At the DFT-r2SCAN level, Ta3Mn2Rh (#123) shows an unscreened Drude plasma frequency ħω_p of 3.67 eV, a minimum principal-axis bare plasma energy ħω_p,min of 2.30 eV, a position of the lowest plasmon resonance of 16.71 eV, a solar absorptance α_s (opaque) of 42 %, a VLT (10 nm film) of 16 % and a hyperbolic bandwidth of 0.00 eV. According to r²SCAN+rVV10, Y3As2Te (#164) has an unscreened Drude plasma frequency ħω_p of 3.46 eV, a minimum principal-axis bare plasma energy ħω_p,min of 2.15 eV, a position of the lowest plasmon resonance of 1.32 eV, an interband absorption onset energy of 0.52 eV, a photon-energy span of the clear window above the plasmon of 0.00 eV and a solar absorptance α_s (opaque) of 63 %. At the r²SCAN+rVV10 level, La3IrNSe (#11) shows an unscreened Drude plasma frequency ħω_p of 2.16 eV, a minimum principal-axis bare plasma energy ħω_p,min of 1.76 eV, a position of the lowest plasmon resonance of 12.26 eV, a solar absorptance α_s (opaque) of 69 %, a VLT (10 nm film) of 52 % and a hyperbolic bandwidth of 0.00 eV. According to DFT-r2SCAN, Ho5Ni2Sb (#140) has an unscreened Drude plasma frequency ħω_p of 2.14 eV, a minimum principal-axis bare plasma energy ħω_p,min of 2.09 eV, a position of the lowest plasmon resonance of 14.30 eV, a −Re(ε)/Im(ε) at a wavelength of 633 nm of 0.11, a solar absorptance α_s (opaque) of 44 % and a VLT (10 nm film) of 30 %.